{"compound": "MnFeCo₃", "space_group": "I4mm, tetragonal", "method": "r2SCAN meta-GGA", "conventional cell volume [Å³]": 115.6, "number of formula units Z": 2}
{"compound": "K₂NaAsCl₆", "space_group": "Fm3̄m, cubic", "method": "PET-MAD-S 1.6+D3(BJ) (machine-learned potential)", "unit cell volume [Å³]": 1071, "number of atoms in the cell": 40}